According to r²SCAN, Y3Pt4In4 [Immm, no. 71] has a density of electronic states at ε_F of 0.52 per eV per atom.
At the r²SCAN level, Sr3Ag3Au8 [Immm] shows a density of electronic states at ε_F of 0.27 per eV per atom.
According to r²SCAN, Hf3Ni2PtZn3 [P-62m] has a density of electronic states at ε_F of 0.57 per eV per atom.
According to r²SCAN, Hf4CoCu [P4/mmm, no. 123] has a density of electronic states at ε_F of 0.65 per eV per atom.
According to r²SCAN, SrMg6Zn6 [Immm, no. 71] has a density of electronic states at ε_F of 0.31 per eV per atom.
At the r²SCAN level, Co22B6Sb [Fm-3m, no. 225] shows a density of electronic states at ε_F of 0.53 per eV per atom.
According to r²SCAN, CaMgNi3B [P6/mmm, no. 191] has a density of electronic states at ε_F of 0.42 per eV per atom.
At the r²SCAN level, CoRh2Ir [I-4m2] shows a density of electronic states at ε_F of 0.75 per eV per atom.
According to r²SCAN, ScAuGa [P-62m, no. 189] has a density of electronic states at ε_F of 0.22 per eV per atom.
At the r²SCAN level, CaCu6Sb2 [P4/mmm, no. 123] shows a density of electronic states at ε_F of 0.31 per eV per atom.
According to r²SCAN, La3Au5 [Fdd2, no. 43] has a density of electronic states at ε_F of 0.61 per eV per atom.
According to r²SCAN, Pd2Ag [C2/m] has a density of electronic states at ε_F of 0.95 per eV per atom.